According to DFT-r2SCAN, Ba₄YbRu₃O₁₂ (Cm, no. 8) has a magnetic moment per formula unit of 0.00 μB.
At the RPBE level, BaFe12O19 (P63/mmc) shows a net magnetic moment of 20.00 μB per formula unit.
At the r2SCAN+rVV10 level, GeTeS₂ (Pbcm, no. 57) shows a total magnetic moment of 0.00 μB per formula unit.
At the r2SCAN+rVV10 level, AgAl₂AsTe₂ (I-4m2, no. 119) shows a magnetic moment per formula unit of 0.00 μB.
According to HSE12, half-Heusler TmPtSb (remark: doubtful: the run may have ended in a false, metastable or unconverged electronic or spin state; other calculations of this phase find no net moment) has a total spin moment of 1.95 μB per formula unit.
At the r2SCAN0 level, SrDy₂O₄ (Pnma, no. 62) (remark: 4f moments left out) shows a net moment per formula unit of 0.00 μB.
According to DFT-r2SCAN, MnZnGa₂ (P4/mmm, no. 123) has a total magnetic moment of 0.00 μB/formula unit.
According to DFT (LDA), Ca₃MnO₄ (P4/mmm, no. 123) (remark: not the ground state) has a total spin moment per formula unit of 5.00 μB.